First-principles data

HSE predicts that Sn1 Te4 Y2 (Cm, no. 8) (pressurized to 1 GPa) has a calculated smallest direct gap of 1.159 eV and a hole mass (harmonic mean over directions) of 0.691 m_e.
HSE predicts that Br8 K1 Sb1 Sr2 (P2/m, no. 10) has a calculated least direct gap of 3.27 eV, a calculated band gap with spin-orbit coupling of 3.15 eV and a calculated least direct gap with spin-orbit coupling of 3.15 eV.